Calculated properties

compound  space group  system  method  remark  result
Tl3ThF7  Cmcm  -  r2SCAN  -  vib. entropy (50 K) 85 J/(mol K); vib. entropy (100 K) 183 J/(mol K); vib. entropy (200 K) 328 J/(mol K); vib. entropy (298 K) 426 J/(mol K); vib. entropy (600 K) 610 J/(mol K); vib. entropy (1000 K) 749 J/(mol K)
IrNiCu2  No. 99  -  PBEsol+DMFT  -  γ_el 11.124 mJ/(mol K²)
TiNiAgAl  No. 216  -  PBEsol+DMFT  -  γ_el 6.524 mJ/(mol K²)
amorphous cobalt-iron-boron (38 at.% Co, 38 at.% Fe and 24 at.% B)  -  -  r2SCAN  a learned potential made the glass  vibrational entropy at 300 K 2.92 k_B per atom; energy of zero-point motion 50.9 meV/atom
WPtAu  No. 129  -  r2SCAN  -  distance to the convex hull 59 meV/atom; E_coh 5.81 eV per atom; D(E_F) 0.41 per eV per atom; Sommerfeld constant without mass enhancement 2.94 mJ/(mol K²); ρ_calc 19.68 g/cm³; E_form (SOC) -0.099 eV per atom
TiRh2Fe  No. 12  -  PBEsol+DMFT  -  γ_el 38.972 mJ/(mol K²)
Mn6Sn2CN  No. 123  -  r²SCAN, quasi-harmonic to first order, at constant pressure, with the electrons' part, if any  -  C_P (r²SCAN, T = 300 K) 227 J/(mol K)
Ba2GaSi3  No. 69  -  r2SCAN  -  distance to the convex hull 20 meV/atom; E_coh 3.97 eV per atom; D(E_F) 0.45 per eV per atom; Sommerfeld constant without mass enhancement 6.36 mJ/(mol K²); ρ_calc 4.61 g/cm³
Hf3CN2  P-3m1  -  r2SCAN  -  distance to the convex hull 18 meV/atom; E_coh 7.71 eV per atom; D(E_F) 0.26 per eV per atom; Sommerfeld constant without mass enhancement 3.66 mJ/(mol K²); ρ_calc 13.37 g/cm³; E_form (SOC) -1.662 eV per atom
MoPt3  No. 139  -  r2SCAN  -  distance to the convex hull 34 meV/atom; E_coh 5.95 eV per atom; D(E_F) 0.66 per eV per atom; Sommerfeld constant without mass enhancement 6.24 mJ/(mol K²); ρ_calc 18.63 g/cm³; E_form (SOC) -0.268 eV per atom
Cs3CdCl5  No. 140  -  r²SCAN+rVV10  -  C_V,m at 50 K 134.1 J/(mol K); C_V,m at 100 K 183.6 J/(mol K); C_V,m at 200 K 210.6 J/(mol K); C_V,m at 298 K 217.8 J/(mol K); C_V,m at 600 K 223.2 J/(mol K); C_V,m at 1000 K 224.1 J/(mol K)
V2GaC  P63/mmc  -  PBEsol+DMFT  -  γ_el 6.760 mJ/(mol K²)
YMnIrGe2  No. 119  -  r2SCAN  -  distance to the convex hull 0.0 meV/atom; E_coh 5.21 eV per atom; D(E_F) 0.33 per eV per atom; Sommerfeld constant without mass enhancement 3.90 mJ/(mol K²); ρ_calc 9.14 g/cm³; E_form (SOC) -0.758 eV per atom
CaMgPb  No. 62  -  PET-OMAD-S (machine-learned potential)  -  lowest optical phonon frequency at Γ (imaginary shown as negative) 44.92 cm-1; mean coefficient of linear thermal expansion at T = 300 K 21.37 ppm/°C; average Grüneisen parameter at 300 K 1.582; C_p(300 K) 74.22 J/(mol K); 298.15 K entropy 120.45 J/(mol K)
NiW2O6  No. 136  -  PET-OMat, harmonic, at constant volume, on a structure that the potential relaxed and DFT didn't  -  MLIP harmonic C_V(298 K) 169.2 J/(mol K)
ThCr2Si2-type SmCo2P2  -  +0.8% uniaxial strain parallel to [001]  PBEsol+DMFT  -  γ_el 35.350 mJ/(mol K²)